| Formula | Symmetry | Theory | Minimum optical phonon frequency at q = 0 (r2SCAN, imaginary given as negative) [cm^-1] | r2SCAN maximum zone-center phonon frequency without the nonanalytic correction [cm^-1] | DFT (r2SCAN) frequency of the lowest-lying period-doubling lattice mode (imaginary taken as negative) [cm^-1] | Phonon ω_min (r2SCAN, negative if imaginary, else 0) [cm^-1] | Phonon cutoff frequency from r2SCAN [cm^-1] | Centre of gravity of the r²SCAN vibrational density of states [cm^-1] |
|---|---|---|---|---|---|---|---|---|
| Ba3SiO5 | #140 | r2SCAN, harmonic | 43 | 899 | 38 | 0 | 955 | 307 |